Computed values

DFT-r2SCAN predicts that La3IrIn [P21/m] has a calculated band gap with spin-orbit coupling of 0.00 eV.